DFT results

At the PET-OMAD-S+D3(BJ) (machine-learned potential) level, BSe (boron monoselenide) (R-3m, rhombohedral) shows a cell volume (hexagonal axes, Z = 6) of 181.6 Å³ and a volume per atom of 15.13 Å³.
According to r2SCAN meta-GGA, Sc3ZnC (Pm-3m) has a unit-cell volume (Z = 1) of 90.70 Å³ and a volume per atom of 18.14 Å³.
At the r²SCAN+rVV10 level, Sc2Pd5Bi3 (C2/c, monoclinic) shows a volume of the unit cell (40 atoms) of 786.0 Å³ and a volume per atom of 19.65 Å³.
According to r2SCAN meta-GGA, CaBiZnVO6 (P21/m) has a cell volume (Z = 2) of 292.0 Å³ and a volume per atom of 14.60 Å³.